Simulation summary

Within r²SCAN, Sr3Ir4Si4 (I-43m) is found to have a nearest-neighbour bond length d(Ir–Si) of 2.34 Å and a nearest-neighbour bond length d(Sr–Si) of 3.09 Å.
Within PET-OMAD-S (machine-learned potential), Sc₃ZrIn₂C₂ (P-3m1) is found to have a V/N of 18.0 Å³/atom.
Zrᵢ diffusion in GaSb (F-43m) (zinc-blende, q=+1, unpaired electrons: 3) was studied in r²SCAN (remark: If the spin changes on the way, to 1 unpaired electrons, the barrier in r2SCAN could be as low as 1.47 eV), where its barrier to long-range migration in three dimensions equals 1.91 eV.
Ba2Pt4GeSb3 (P-4m2) was studied in r²SCAN, where its N(EF) including spin-orbit coupling equals 0.47 per eV per atom.
Within r2SCAN+rVV10, MnPSe₃ (R-3) (600 K) is found to have a size of cubic forces relative to harmonic forces in per cent for classical thermal motion of 24, a percentage contribution of four-phonon processes to the scattering of heat-carrying phonons of 13 and a 100 × κC/(κP + κC) of 12.
Nb₂MoCr (P4/mmm) was studied in r²SCAN, where its nearest-neighbour bond length d(Nb–Cr) equals 2.73 Å and its nearest-neighbour bond length d(Nb–Mo) equals 2.76 Å.
As measured, Au (phase not stated) has a band gap of 0 eV (a metal, no gap). Within r²SCAN, Au (I4/mmm) (remark: doubtful: it relaxed to a cell whose proportions differ from the given one's by over 8%) is found to have a calculated VBM–CBM gap of 0.00 eV.
Within an estimate of Ce³⁺'s light (r2SCAN+U ΔSCF and a learned potential's force constants), BaLaSiO3N (P212121) is found to have an estimated ΔE_Stokes(Ce³⁺) of 0.42 eV and an estimated PL linewidth of each Ce(III) doublet component at T = 300 K of 260 meV.
Rb₂LiVS₄ (Fddd) was studied in HSE06, where its high-frequency dielectric constant equals 3.66, its refr. index equals 1.91, its birefringence equals 0.125, its electronic zero-frequency reflectivity R(0) equals 0.098 and its electronic polarisability equals 24.3 Å³ per formula unit.
SnPb₃C₂Ge₂ (Pmm2) (+1.6% (001) biaxial strain, out-of-plane dimension fixed) was studied in PBEsol, where its electronic density of states near the Fermi level (within about 0.2 eV) equals 0.293 states/eV per atom, its E_strained − E_unstrained equals 5.135 meV/atom and its average in-plane normal stress (+ tensile, − compressive) equals 2.071 GPa.
An isolated sheet of WMo₂Se₃Te₃ (Cm) (2-layer) was studied in r2SCAN+rVV10 (remark: doubtful), where its me* equals 0.51 m_0.
Ca3CdF8 (Pm-3m) was studied in BEEF-vdW, where its excess enthalpy over a mechanical mixture of Fm-3m CaF₂ and Fm-3m CdF₂ equals 1.218 meV/atom.
the rutile CoF₂(100)/tetragonal Cs₂HgO₂(001) interface was studied in r2SCAN+rVV10, where its interface separation energy equals 0.244 J m⁻², its shortest nearest-neighbor distance across the interface equals 3.15 Å and its interface dipole potential equals 2.10 eV.
In the lab, CoF3 (rhombohedral) shows a Néel temperature of 460 K (G-type). Within r2SCAN+U, CoF₃ (C2/c) is found to have an antiferromagnetic ordering temperature of 373 K, a TMF of 525 K, a Weiss constant θ of -563 K, a magnon energy bandwidth of 68 meV and a maximum magnon velocity of 23 km/s.
ZnInGa (P4/nmm) was studied in PET-OMAD-S (machine-learned potential), where its polycrystalline shear modulus in the Voigt-Reuss-Hill approximation equals 17.26 GPa, its polycrystalline Young's modulus (Hill) equals 46.74 GPa, its C11 equals 84.16 GPa, its C12 equals 31.28 GPa, its C13 equals 40.30 GPa and its C33 equals 88.78 GPa.
Cu2CdGeSe4 (Pmn21) (at 300 K) was studied in r²SCAN, where its median phonon mean free path for heat conduction equals 150 nm, its median phonon group velocity (heat-carrying modes) equals 1.9 km/s and its median lifetime of heat-carrying phonons equals 61 ps.
C8H7BrO2 (P-1) (+1% biaxial strain in the (001) plane) was studied in HSE06+D3(BJ) (remark: doubtful), where its hole conductivity effective mass (directional harmonic mean) equals 3.413 m_0.
AgZn₈ (I4/mmm) was studied in r²SCAN, where its interband ε2 at 3 eV equals 8.3 and its interband ε2 at 5 eV equals 2.1.
Within r2SCAN+rVV10 shifted to the HSE06 gap, C₁₆H₁₅N₃S₂ (P-1) is found to have a calculated onset energy in excess of the band gap Eg of 0.03 eV, a threshold energy for direct absorption of 10 per micrometer of 2.75 eV, a direct absorption coefficient at 589 nm of 0.00 per μm and an ideal solar cell efficiency for a 0.5 μm thick absorber with direct absorption only of 7.9 %.
ZrFeAs (Pnma) was studied in r2SCAN + spin-orbit coupling, where its μ_orb of Fe (spins ∥ b) equals 0.069 μ_B.
Mg_Na in Na₂PdO₂ (Immm) (under the most favorable growth conditions for the defect) was studied in r2SCAN with HSE06 band edges (remark: further charges may be stable), where its formation energy in the +1 charge state with the Fermi level at the valence band maximum equals 0.24 eV and its formation energy in the 0 charge state with the Fermi level at the valence band maximum equals 2.24 eV.
Within r²SCAN, HfCuSiP (P4/nmm) is found to have a real permittivity ε′ at 633 nm of 8.6 and an imaginary permittivity ε″ at 633 nm of 17.
Within r2SCAN+rVV10, the orthorhombic BaZnOS(011)/hexagonal CdSe(11-20) interface is found to have an interface separation energy of 0.46 J m⁻², a shortest nearest-neighbor distance across the interface of 2.25 Å and an interface dipole potential of -1.25 eV.
ZnBr₂ (I4₁/acd) was studied in r2SCAN+rVV10, where its Vzz(Zn) equals 0.71 ×10²¹ V/m², its EFG asymmetry (Zn) equals 0.94, its absolute value of eQV_zz/h at the zinc nucleus equals 2.09 MHz and its position of the highest-frequency peak in the zinc NQR spectrum equals 0.559 MHz.